r²SCAN gives RhRuF6 (R-3) a heat capacity at constant volume (50 K) of 22.4 J/(mol K), a heat capacity at constant volume (100 K) of 66.4 J/(mol K), a heat capacity at constant volume (200 K) of 129.6 J/(mol K), a heat capacity at constant volume (298 K) of 160.0 J/(mol K), a heat capacity at constant volume (600 K) of 188.0 J/(mol K) and a heat capacity at constant volume (1000 K) of 195.2 J/(mol K).
r²SCAN gives Be2CaN2 (I4/mcm, no. 140) a heat capacity at constant volume (50 K) of 6.5 J/(mol K), a heat capacity at constant volume (100 K) of 26.0 J/(mol K), a heat capacity at constant volume (200 K) of 55.0 J/(mol K), a heat capacity at constant volume (298 K) of 75.5 J/(mol K), a heat capacity at constant volume (600 K) of 106.0 J/(mol K) and a heat capacity at constant volume (1000 K) of 117.0 J/(mol K).
r²SCAN gives CdRh2O4 (Fd-3m) a heat capacity at constant volume (50 K) of 18.9 J/(mol K), a heat capacity at constant volume (100 K) of 48.3 J/(mol K), a heat capacity at constant volume (200 K) of 99.4 J/(mol K), a heat capacity at constant volume (298 K) of 130.2 J/(mol K), a heat capacity at constant volume (600 K) of 161.0 J/(mol K) and a heat capacity at constant volume (1000 K) of 169.4 J/(mol K).
r²SCAN+rVV10 predicts that ZrSeS (P2_1/m, no. 11) has a heat capacity at constant volume (50 K) of 19.2 J/(mol K), a heat capacity at constant volume (100 K) of 43.8 J/(mol K), a heat capacity at constant volume (200 K) of 63.6 J/(mol K), a heat capacity at constant volume (298 K) of 69.3 J/(mol K), a heat capacity at constant volume (600 K) of 73.5 J/(mol K) and a heat capacity at constant volume (1000 K) of 74.4 J/(mol K).
r²SCAN gives GaFeLa3S7 (P6_3, no. 173) a heat capacity at constant volume (50 K) of 82 J/(mol K), a heat capacity at constant volume (100 K) of 175 J/(mol K), a heat capacity at constant volume (200 K) of 253 J/(mol K), a heat capacity at constant volume (298 K) of 277 J/(mol K), a heat capacity at constant volume (600 K) of 293 J/(mol K) and a heat capacity at constant volume (1000 K) of 298 J/(mol K).
r²SCAN gives ZnCu2GeTeS3 (Cm, no. 8) a heat capacity at constant volume (50 K) of 59.2 J/(mol K), a heat capacity at constant volume (100 K) of 116.8 J/(mol K), a heat capacity at constant volume (200 K) of 168.0 J/(mol K), a heat capacity at constant volume (298 K) of 184.0 J/(mol K), a heat capacity at constant volume (600 K) of 195.2 J/(mol K) and a heat capacity at constant volume (1000 K) of 198.4 J/(mol K).
r²SCAN predicts that Hf3Ba4O10 (I4/mmm, no. 139) has a heat capacity at constant volume (50 K) of 92 J/(mol K), a heat capacity at constant volume (100 K) of 199 J/(mol K), a heat capacity at constant volume (200 K) of 309 J/(mol K), a heat capacity at constant volume (298 K) of 357 J/(mol K), a heat capacity at constant volume (600 K) of 405 J/(mol K) and a heat capacity at constant volume (1000 K) of 416 J/(mol K).
r²SCAN+U gives Mg3Mn2O8 (Cmce) a heat capacity at constant volume (50 K) of 18 J/(mol K), a heat capacity at constant volume (100 K) of 79 J/(mol K), a heat capacity at constant volume (200 K) of 181 J/(mol K), a heat capacity at constant volume (298 K) of 235 J/(mol K), a heat capacity at constant volume (600 K) of 295 J/(mol K) and a heat capacity at constant volume (1000 K) of 313 J/(mol K).
In the lab, YAsO4 (I41/amd) shows a heat capacity of 120.75 J/(mol K) (single crystal, 298.15 K). r²SCAN predicts that zircon-type yttrium orthoarsenate (YAsO4) (I4_1/amd, no. 141) has a heat capacity at constant volume (50 K) of 15.0 J/(mol K), a heat capacity at constant volume (100 K) of 47.4 J/(mol K), a heat capacity at constant volume (200 K) of 88.2 J/(mol K), a heat capacity at constant volume (298 K) of 109.8 J/(mol K), a heat capacity at constant volume (600 K) of 135.6 J/(mol K) and a heat capacity at constant volume (1000 K) of 144.0 J/(mol K).
r²SCAN+rVV10 gives BiF5 (bismuth(V) fluoride) (I4/m, no. 87) a heat capacity at constant volume (50 K) of 38.4 J/(mol K), a heat capacity at constant volume (100 K) of 75.6 J/(mol K), a heat capacity at constant volume (200 K) of 109.8 J/(mol K), a heat capacity at constant volume (298 K) of 126.0 J/(mol K), a heat capacity at constant volume (600 K) of 142.2 J/(mol K) and a heat capacity at constant volume (1000 K) of 147.0 J/(mol K).
In experiments on Ca(H2PO4)2·H2O (P-1), the heat capacity is 258.82 J/(mol K) for Ca(H2PO4)2(H2O) (single crystal, 298 K). r²SCAN+rVV10 predicts that Ca(H2PO4)2·H2O (P-1, no. 2) has a heat capacity at constant volume (50 K) of 41 J/(mol K), a heat capacity at constant volume (100 K) of 99 J/(mol K), a heat capacity at constant volume (200 K) of 176 J/(mol K), a heat capacity at constant volume (298 K) of 232 J/(mol K), a heat capacity at constant volume (600 K) of 328 J/(mol K) and a heat capacity at constant volume (1000 K) of 378 J/(mol K).
r²SCAN+rVV10 predicts that InBiBa2Se5 (Cmc2_1, no. 36) has a heat capacity at constant volume (50 K) of 112.5 J/(mol K), a heat capacity at constant volume (100 K) of 180.0 J/(mol K), a heat capacity at constant volume (200 K) of 211.5 J/(mol K), a heat capacity at constant volume (298 K) of 218.7 J/(mol K), a heat capacity at constant volume (600 K) of 223.2 J/(mol K) and a heat capacity at constant volume (1000 K) of 224.1 J/(mol K).
r²SCAN predicts that Rb2HfF6 (rubidium hexafluorohafnate(IV)) (P-3m1, no. 164) has a heat capacity at constant volume (50 K) of 81.0 J/(mol K), a heat capacity at constant volume (100 K) of 133.2 J/(mol K), a heat capacity at constant volume (200 K) of 179.1 J/(mol K), a heat capacity at constant volume (298 K) of 198.9 J/(mol K), a heat capacity at constant volume (600 K) of 216.9 J/(mol K) and a heat capacity at constant volume (1000 K) of 221.4 J/(mol K).
r²SCAN+rVV10 gives WMo3Se2S6 (P-6m2) a heat capacity at constant volume (50 K) of 37 J/(mol K), a heat capacity at constant volume (100 K) of 114 J/(mol K), a heat capacity at constant volume (200 K) of 217 J/(mol K), a heat capacity at constant volume (298 K) of 257 J/(mol K), a heat capacity at constant volume (600 K) of 288 J/(mol K) and a heat capacity at constant volume (1000 K) of 295 J/(mol K).
r²SCAN gives CaScRuO6 (P-31c) a heat capacity at constant volume (50 K) of 26.1 J/(mol K), a heat capacity at constant volume (100 K) of 70.2 J/(mol K), a heat capacity at constant volume (200 K) of 136.8 J/(mol K), a heat capacity at constant volume (298 K) of 173.7 J/(mol K), a heat capacity at constant volume (600 K) of 208.8 J/(mol K) and a heat capacity at constant volume (1000 K) of 218.7 J/(mol K).
r²SCAN gives Mn3GeC (I4/mcm, no. 140) a heat capacity at constant volume (50 K) of 15.5 J/(mol K), a heat capacity at constant volume (100 K) of 52.0 J/(mol K), a heat capacity at constant volume (200 K) of 89.5 J/(mol K), a heat capacity at constant volume (298 K) of 104.5 J/(mol K), a heat capacity at constant volume (600 K) of 118.5 J/(mol K) and a heat capacity at constant volume (1000 K) of 122.5 J/(mol K).
r²SCAN gives ZnCaO2 (Pna2_1, no. 33) a heat capacity at constant volume (50 K) of 14.8 J/(mol K), a heat capacity at constant volume (100 K) of 36.4 J/(mol K), a heat capacity at constant volume (200 K) of 67.2 J/(mol K), a heat capacity at constant volume (298 K) of 81.6 J/(mol K), a heat capacity at constant volume (600 K) of 94.4 J/(mol K) and a heat capacity at constant volume (1000 K) of 98.0 J/(mol K).
Experiment gives MoS2 (P63/mmc) a heat capacity of 63.55 J/(mol K) (molybdenite, 298 K). r²SCAN+rVV10 predicts that 2H-moly disulfide (MoS2) has a heat capacity at constant volume (50 K) of 7.2 J/(mol K), a heat capacity at constant volume (100 K) of 24.0 J/(mol K), a heat capacity at constant volume (200 K) of 51.3 J/(mol K), a heat capacity at constant volume (298 K) of 62.4 J/(mol K), a heat capacity at constant volume (600 K) of 71.4 J/(mol K) and a heat capacity at constant volume (1000 K) of 73.5 J/(mol K).
r²SCAN+U gives MnCoMg6O8 (P4/mmm, no. 123) a heat capacity at constant volume (50 K) of 13 J/(mol K), a heat capacity at constant volume (100 K) of 85 J/(mol K), a heat capacity at constant volume (200 K) of 234 J/(mol K), a heat capacity at constant volume (298 K) of 307 J/(mol K), a heat capacity at constant volume (600 K) of 373 J/(mol K) and a heat capacity at constant volume (1000 K) of 389 J/(mol K).
r²SCAN predicts that PdZnO3 (R-3, no. 148) has a heat capacity at constant volume (50 K) of 12.5 J/(mol K), a heat capacity at constant volume (100 K) of 36.0 J/(mol K), a heat capacity at constant volume (200 K) of 73.0 J/(mol K), a heat capacity at constant volume (298 K) of 94.0 J/(mol K), a heat capacity at constant volume (600 K) of 115.5 J/(mol K) and a heat capacity at constant volume (1000 K) of 121.0 J/(mol K).
r²SCAN+U gives Cs2MnF6 (caesium hexafluoromanganate(IV)) (Fm-3m, no. 225) a heat capacity at constant volume (50 K) of 72.9 J/(mol K), a heat capacity at constant volume (100 K) of 115.2 J/(mol K), a heat capacity at constant volume (200 K) of 165.6 J/(mol K), a heat capacity at constant volume (298 K) of 189.9 J/(mol K), a heat capacity at constant volume (600 K) of 214.2 J/(mol K) and a heat capacity at constant volume (1000 K) of 220.5 J/(mol K).
r²SCAN gives AlZnBS4 (I-4, no. 82) a heat capacity at constant volume (50 K) of 24.5 J/(mol K), a heat capacity at constant volume (100 K) of 63.7 J/(mol K), a heat capacity at constant volume (200 K) of 115.5 J/(mol K), a heat capacity at constant volume (298 K) of 140.0 J/(mol K), a heat capacity at constant volume (600 K) of 164.5 J/(mol K) and a heat capacity at constant volume (1000 K) of 170.8 J/(mol K).
r²SCAN+rVV10 gives Eu4As2O (I4/mmm) a heat capacity at constant volume (50 K) of 88.9 J/(mol K), a heat capacity at constant volume (100 K) of 134.4 J/(mol K), a heat capacity at constant volume (200 K) of 159.6 J/(mol K), a heat capacity at constant volume (298 K) of 166.6 J/(mol K), a heat capacity at constant volume (600 K) of 172.2 J/(mol K) and a heat capacity at constant volume (1000 K) of 173.6 J/(mol K).
r²SCAN+U gives perovskite cerium scandate (CeScO3) a heat capacity at constant volume (50 K) of 17.0 J/(mol K), a heat capacity at constant volume (100 K) of 43.5 J/(mol K), a heat capacity at constant volume (200 K) of 83.0 J/(mol K), a heat capacity at constant volume (298 K) of 101.5 J/(mol K), a heat capacity at constant volume (600 K) of 118.0 J/(mol K) and a heat capacity at constant volume (1000 K) of 122.0 J/(mol K).